First-principles data

Task: estimate the r²SCAN result for LaPd6Sn (P4/mmm, No. 123).
Answer: DOS at the Fermi level (SOC included) 0.24 per eV per atom

Task: estimate the r²SCAN result for LiHg2AlS4 (I-4, No. 82).
Answer: electron effective mass m* 0.26 m0

Task: estimate the HSE result for CoNiGe4 (R-3m).
Answer: heat of formation -0.1 eV atom⁻¹

Task: estimate the DSH result for Na2SrPbI6 (R3).
Answer: calculated electronic band gap 5.2 eV

Task: estimate the HSE result for chalcopyrite CuBSe2 (+0.5% isotropic strain within the (100) plane).
Answer: c-axis length 9.626 angstrom, calculated density 5.659 g/cm^3, mean distance to the closest neighbouring atom 2.163 angstrom, minimum first-shell distance around B 2.080 angstrom, distance from boron to the furthest atom in its first coordination sphere 2.083 angstrom and strain perpendicular to the (100) plane -0.483 %

Task: estimate the HSE result for ZnSiN2 (I-42d, No. 122) (+3% isotropic strain within the (110) plane).
Answer: calculated electronic band gap 4.3 eV

Q: What does r²SCAN give for Li2Ca (111) (Fd-3m, No. 227) (top layer Ca, then Li)?
A: The electron work function is 3.0 eV.

Q: What does r²SCAN+U give for FeVF6 (R-3, No. 148) (for T = 600 K)?
A: The third- to second-order force ratio F_3/F_2 in percent at classical thermal displacements is 27, the percentage of the inverse lifetime of heat-carrying phonons due to four-phonon collisions is 18 and the percentage of lattice thermal conductivity from wave-like tunnelling is 18.

Task: estimate the r²SCAN result for HfCoAl3 (Pnma, No. 62).
Answer: bare Drude plasma energy 3.19 eV, lowest principal unscreened plasma frequency 2.16 eV, ħω of the lowest plasmon 17.32 eV, solar absorptance of an opaque sample 47 %, visible transmittance T_vis at a film thickness of 10 nm 27 % and width of the energy range where the principal components of Re ε differ in sign 0.00 eV

Task: estimate the r²SCAN result for Ca3Ni2Zn4 (C2/m, No. 12).
Answer: colour parameter L* 83, a* (CIELAB colour) 0.00, CIELAB b* (+ yellow, − blue) 4 and CIELAB chroma C* 4

Q: What does r²SCAN give for Tb3Tl5 (Cmcm, No. 63)?
A: The DOS at the Fermi level (SOC included) is 0.47 per eV per atom.

Task: estimate the r²SCAN result for LiHgPS4 (I-4, No. 82).
Answer: vibrational free energy F_vib at T = 50 K 45 meV/atom, vibrational free energy F_vib at T = 100 K 40 meV/atom, vibrational free energy F_vib at T = 200 K 22 meV/atom, vibrational free energy F_vib at T = 298 K -5 meV/atom, vibrational free energy F_vib at T = 600 K -129 meV/atom and vibrational free energy F_vib at T = 1000 K -350 meV/atom